Calculated properties

crystal  symmetry  theory  remark  result
rhombohedral lanthanum gallate  R3̄c, #167  MACE-MPA-0 (machine-learned potential)  -  unit cell volume (hexagonal axes, Z = 6) 363.9 Å³
MnInAlF₆  P312, #149  r2SCAN+U  -  unit cell volume 144.1 Å³; number of atoms in the cell 9
Ba₂AlTaO₆ (barium aluminum tantalate)  P4/mmm, #123  GGA-PBE  -  unit cell volume (Z = 1) 132.8 Å³; volume per atom 13.28 Å³
B₂SeS  P3̄m1, #164  r2SCAN+D4  -  unit cell volume 121.9 Å³; number of formula units Z 2
Ba₂Sr₃Mg₂  Cmmm, #65  r²SCAN  -  unit cell volume 681.0 Å³; number of atoms in the cell 14
CoVO₃  Cmcm, #63  HSE  -  unit cell volume (20 atoms) 280.1 Å³; volume per atom 14.00 Å³
SrPbTi₂SnO₈  Cm, #8  HSE  -  unit cell volume 367.1 Å³; number of atoms in the cell 26
ZrSnS2Se2  Cm  r2SCAN+D3(BJ)  -  unit cell volume 296.6 Å³; number of atoms in the cell 12
Ag₂InGaO₄  P3̄m1, #164  GGA-PBEsol  -  unit cell volume 105.9 Å³; number of atoms in the cell 8
YPt₂Sn  Fm3̄m, #225  GGA-PBEsol  -  unit cell volume 304.6 Å³; number of formula units Z 4
LaPdAl₅  P4/mmm, #123  PET-OMat-S (machine-learned potential)  -  unit cell volume 138.5 Å³; number of atoms in the cell 7
Pb₆HgSe₇  I4/mmm, #139  optB88-vdW  -  unit cell volume (28 atoms) 846.9 Å³
Ag₂Co₇Sn₃  P3m1, #156  MACE-MPA-0 (machine-learned potential)  -  unit cell volume 175.3 Å³; number of formula units Z 1
Sr3La4O9  R3  PBEsol+D3  -  unit cell volume (hexagonal axes) 866.3 Å³; number of formula units Z 3
Sn₅SSe₄  C2/m, #12  PET-MAD-S 1.6 (machine-learned potential)  -  unit cell volume 537.3 Å³; number of formula units Z 2
Zr₃TaAl₂C₂  Cm, #8  r²SCAN  -  unit cell volume 526.9 Å³; number of atoms in the cell 32
SrAl2NbO6  I-42m  GGA-PBEsol  -  unit cell volume (20 atoms) 198.9 Å³; volume per atom 9.944 Å³
Pt₄AgPdSi₂  Cm, #8  PET-OMAD-S (machine-learned potential)  -  unit cell volume (Z = 2) 236.2 Å³
HgReO₃  Pm3̄m, #221  r²SCAN  -  unit cell volume (Z = 1) 59.93 Å³
Ga₅AlP₆  P3m1, #156  PET-MAD-S 1.6 (machine-learned potential)  -  unit cell volume (12 atoms) 243.6 Å³
InGaAl₂AsSb₃  Pm, #6  r²SCAN  -  unit cell volume 231.2 Å³; number of atoms in the cell 8
YGaAlN₃  Amm2, #38  GGA-PBEsol  -  unit cell volume 275.9 Å³; number of atoms in the cell 24
Ru₄Al₃B₂  P4/mmm, #123  r²SCAN  -  unit cell volume (Z = 2) 210.6 Å³
MgZrPtAg  F-43m  optB86b-vdW  -  unit cell volume (16 atoms) 286.4 Å³
Al₂SbBi  I4̄2d, #122  HSE  -  unit cell volume (Z = 4) 490.1 Å³
RbTl₄Cl₅  Immm, #71  r2SCAN+rVV10  -  unit cell volume (20 atoms) 654.2 Å³
RuF₂I₂  Cmmm, #65  r2SCAN+rVV10  not the ground state; doubtful: it relaxed to a cell whose proportions differ from the given one's by over 8%  unit cell volume (Z = 2) 234.1 Å³
Cu₃AuS₂  R32, #155  SG4  -  unit cell volume (hexagonal axes) 326.9 Å³; number of atoms in the cell 18
AuCu₃  P6̄m2, #187  GGA-PBEsol  -  unit cell volume (Z = 1) 53.40 Å³; volume per atom 13.35 Å³
TiNbC2  Pmm2  optB86b-vdW  -  unit cell volume (Z = 1) 45.02 Å³; volume per atom 11.26 Å³
Pd₃Se₄  Fd3̄m, #227  r²SCAN  -  unit cell volume (Z = 8) 1173 Å³
GaVO₄ (gallium vanadate)  Pmc2₁, #26  MACE-MPA-0 (machine-learned potential)  -  unit cell volume (12 atoms) 136.8 Å³